hexagonal NiCoGe (P63/mmc, #194) was studied in WC, where its density of states within about 0.2 eV of the Fermi energy equals 0.820 states/eV per atom.

a vertical antimony triiodide/molybdenum ditelluride heterostructure of monolayers was studied in r²SCAN+rVV10, where its binding energy per unit area equals 12.53 meV Å⁻², its interface spacing equals 3.843 Å and its interfacial dipole step ΔV equals -0.008 eV.

Within DFT-r2SCAN, tetragonal La2HfRh4Ge3 (P-4m2, #115) (remark: metallic, and in good metals electrons carry most of the heat) is found to have a bulk/shear modulus ratio of 3.00, a longitudinal speed of sound of 4.59 km/s, a v_t of 2.21 km/s, a Debye-averaged speed of sound of 2.48 km/s, a Debye temperature (Θ_D) of 276 K and a κ_min of 0.70 W/m-K.

A complex of a carbon self-interstitial and substitutional beryllium in cubic diamond (C) was studied in DFT-HSE06 (remark: Be_C–C_i(+2) has rearranged away from the named sites), where its pair binding energy (energy released on pairing) for Be_C^{•} + C_i^{•} → (Be_C–C_i)^{••} equals 10.67 eV.

Within DFT-HSE06, a titanium substitutional on tantalum in glassy Ta28.57O71.43 (remark: this method failed its lab check; a learned potential made the glass) is found to have a CTL standard deviation across sites, (0/-1), relative to E_VBM of 0.15 eV and a CTL standard deviation across sites, (-1/-2), relative to E_VBM of 0.31 eV.

orthorhombic YbPtGa (Pnma, #62) was studied in DFT-r2SCAN, where its ε_2 at 0.5 eV excluding the intraband (Drude) term equals 94, its ε_2 at 0.75 eV excluding the intraband (Drude) term equals 75, its ε_2 at 1 eV excluding the intraband (Drude) term equals 43, its ε_2 at 1.25 eV excluding the intraband (Drude) term equals 29, its ε_2 at 1.5 eV excluding the intraband (Drude) term equals 20 and its ε_2 at 2 eV excluding the intraband (Drude) term equals 11.

tetragonal lead titanate (100) covered by monoclinic Ni3Sn4 (001) was studied in r²SCAN+rVV10 with HSE06 band edges (remark: this method failed a lab check: a barrier's change between two metals on one substrate), where its φ_Bn equals 0.471 eV and its φ_Bp equals 2.39 eV.

rhombohedral Hf2ZrN2 (R-3m, #166) was studied in DFT-r2SCAN, where its DOS(E_F) equals 0.27 per eV per atom.

Within DFT-r2SCAN, tetragonal CaHf2Rh3 (P4/mmm, #123) is found to have a N(E_F) including spin-orbit coupling of 0.52 per eV per atom and a cohesive energy including spin-orbit coupling of 5.83 eV per atom.

A (100)-oriented film of Mg2ScSn3 (thickness ≈ 9 Å, indexed as {110} in the underlying tetragonal cell, Zn substituted for the outermost Mg) was studied in DFT-r2SCAN, where its electron work function equals 4.15 eV.

trigonal Ba2YCr2F11 (P32, #145) was studied in DFT-HSE06, where its theoretical direct gap E_g^dir equals 4.27 eV.

monoclinic MgCrSi2O6 (C2/c, #15) was studied in r²SCAN+U, where its mean combined spin moment of each Cr atom and the polarization it induces equals 4 Bohr magnetons.

Within DFT-PBEsol, tetragonal HfTiN (P4/nmm, #129) (constrained to the HfCrN lattice) (remark: doubtful) is found to have a θ_D from elastic constants of 501.7 K.

Within DFT-r2SCAN, tetragonal LaZn3Ga4 (P4/mmm, #123) (remark: metallic, and in good metals electrons carry most of the heat) is found to have a bulk/shear modulus ratio of 1.67, a longitudinal speed of sound of 4.50 km/s, a v_t of 2.60 km/s, a Debye-averaged speed of sound of 2.88 km/s, a Debye temperature (Θ_D) of 323 K and a κ_min of 0.76 W/m-K.

Within DFT-r2SCAN, tetragonal Sr2Pt4AuAs3 (P-4m2, #115) is found to have an ε_2 at 3 eV excluding the intraband (Drude) term of 9.4 and an ε_2 at 5 eV excluding the intraband (Drude) term of 6.1.

Within DFT-HSE06, tetragonal Mg2HgZn2Se5 (I-4m2, #119) (under 2 GPa) is found to have a theoretical E_g^dir of 2.014 eV.

tetragonal KHgPS4 (I-4, #82) was studied in BEEF-vdW, where its formation energy equals -0.50 eV per atom.

Within r²SCAN+U+rVV10, rhombohedral CH2CoO3 (R-3, #148) is found to have an elastic stiffness constant C15 of 1.3 GPa.

Free holes in LiNbO3-type LiTaO3 was studied in HSE06 with spin–orbit coupling, where its 300 K Seebeck coefficient when doped to 1e+18 carriers per cubic centimeter equals 717 μV K⁻¹, its 300 K Seebeck coefficient when doped to 1e+19 carriers per cubic centimeter equals 519 μV K⁻¹, its 300 K Seebeck coefficient when doped to 1e+20 carriers per cubic centimeter equals 325 μV K⁻¹ and its 300 K Seebeck coefficient when doped to 1e+21 carriers per cubic centimeter equals 162 μV K⁻¹.

Within r²SCAN+rVV10, glassy 73HfO2–27TiO2 (mol%) (remark: a learned potential made the glass) is found to have a mass density of 8.174 g cm⁻³, a Young modulus of 147.152 GPa, an average cation coordination number of 6.332, an average bond length of 2.070 Å and an energy of formation ΔE_f of -3.617 eV per atom.

hexagonal ordered Ba0.5Sr0.5Si2 (P6/mmm, #191) (constrained to the BaCaSi4 lattice) was studied in DFT-HSE06, where its theoretical VBM–CBM gap equals 0.00 eV.

Within r²SCAN+rVV10 with HSE06 band edges, the orthorhombic potassium niobate (010)/tetragonal tin dioxide (110) interface, lattice match 2 is found to have a valence band lineup (KNbO3 measured from SnO2) of -0.241 eV and a conduction band lineup (KNbO3 measured from SnO2) of 0.197 eV.

the ZrGa–gallium arsenide (001) interface was studied in DFT-r2SCAN, where its interfacial energy per unit area (γ_int) equals -0.10 J/m2.

Within DFT-r2SCAN, orthorhombic TbIr2B2 (Fddd, #70) is found to have a reflectance dip wavelength of 680 nm and a R at the reflectance dip of 34 %.